compound & space group & functional & result & measured \\
\hline
Ba$_{2}$InO$_{3}$Cl & #129 & r2SCAN+rVV10 & density 5.90 g/cm³; energy above competing phases -31 meV/atom; cohesive energy 5.08 eV/atom & - \\
Lu3Ni2Ir4B3 & C2 & r2SCAN meta-GGA & density 13.88 g/cm³; cohesive energy 6.52 eV/atom; states at Fermi level 0.41 per eV per atom & - \\
VRh$_{3}$Ga$_{2}$ & #164 & DFT (PBE) & density 9.87 g/cm³; cohesive energy 5.17 eV/atom; states at Fermi level 1.14 per eV per atom & - \\
NaLiCoN & Pmmm & r2SCAN meta-GGA & density 2.48 g/cm³; energy above competing phases 3 meV/atom; cohesive energy 3.28 eV/atom & - \\
Na2CdSe2 & P-3m1 & r2SCAN+rVV10 & density 4.27 g/cm³; energy above competing phases 38 meV/atom; cohesive energy 2.84 eV/atom & - \\
K2Mg2BiSb & P4/nmm & rev-vdW-DF2 & density 3.91 g/cm³; energy above competing phases 1 meV/atom & - \\
LaNi4In & F-43m & r2SCAN meta-GGA & density 8.91 g/cm³; energy above competing phases 45 meV/atom; cohesive energy 4.40 eV/atom; states at Fermi level 0.50 per eV per atom & - \\
C$_{3}$H$_{4}$N$_{2}$I & #2 & r2SCAN+D4 & density 2.37 g/cm³; energy above competing phases 277 meV/atom & - \\
V$_{2}$Mn$_{2}$Fe & #129 & r2SCAN meta-GGA & density 6.60 g/cm³; energy above competing phases 35 meV/atom; cohesive energy 4.24 eV/atom; states at Fermi level 0.42 per eV per atom & - \\
Na5Hg3 & P63/mcm & r2SCAN+rVV10 & density 5.61 g/cm³; energy above competing phases 13 meV/atom; cohesive energy 1.17 eV/atom; states at Fermi level 0.45 per eV per atom & - \\
DyNi₂B₂ & C2/c & r2SCAN meta-GGA & density 8.38 g/cm³; energy above competing phases -29 meV/atom; states at Fermi level 0.45 per eV per atom & - \\
CsH & #87 & r2SCAN meta-GGA & density 2.84 g/cm³; energy above competing phases 61 meV/atom; cohesive energy 1.71 eV/atom & CsH (Fm-3m): density = 3.43 g/cm³, cohesive energy = 82 kcal/mol \\
Ti$_{6}$C$_{3}$O$_{4}$ & #12 & r2SCAN+rVV10 & density 4.81 g/cm³; energy above competing phases 20 meV/atom; cohesive energy 7.12 eV/atom; states at Fermi level 0.34 per eV per atom & - \\
Mg$_{2}$TaN$_{3}$ & #44 & r2SCAN meta-GGA & density 7.22 g/cm³; energy above competing phases 16 meV/atom; cohesive energy 5.60 eV/atom & - \\
H$_{3}$BO$_{3}$ & #2 & r2SCAN+D4 & density 1.66 g/cm³ & H3BO3 (sassolite, P-1): density = 1.48 g/cm³ (293 K) \\
PbSnF$_{4}$ & #123 & r2SCAN meta-GGA & density 6.59 g/cm³; energy above competing phases 82 meV/atom; cohesive energy 4.01 eV/atom & PbSnF4 (tetragonal, P4/nmm): density = 6.57 g/cm³ (X-ray density) \\
Li$_{2}$PSe$_{3}$ & #162 & DFT (PBE) & density 3.75 g/cm³; energy above competing phases -62 meV/atom; cohesive energy 3.16 eV/atom & - \\
Mg2CdP2 & P-4m2 & BEEF-vdW & density 3.24 g/cm³ & - \\
Cr2(CN2)3 & C2/m & DFT (PBE) & density 2.98 g/cm³; cohesive energy 5.81 eV/atom & - \\
La$_{2}$Rh$_{3}$Ir$_{3}$B$_{4}$ & #191 & r2SCAN meta-GGA & density 12.11 g/cm³; energy above competing phases 45 meV/atom; cohesive energy 6.58 eV/atom; states at Fermi level 0.44 per eV per atom & - \\
KAlO$_{2}$ & #92 & r2SCAN+rVV10 & density 2.82 g/cm³; energy above competing phases 11 meV/atom; cohesive energy 5.43 eV/atom & - \\
B31 MnP & - & r2SCAN meta-GGA & density 5.78 g/cm³; energy above competing phases -47 meV/atom; cohesive energy 3.87 eV/atom; states at Fermi level 0.47 per eV per atom & density = 5.706 g/cm³ (X-ray) \\
Ca$_{4}$FeO$_{5}$ & #166 & r2SCAN+U & density 3.80 g/cm³; energy above competing phases 33 meV/atom & - \\
Tl2SnCl6 & Fm-3m & r2SCAN+rVV10 & density 5.11 g/cm³; energy above competing phases -81 meV/atom; cohesive energy 3.09 eV/atom & - \\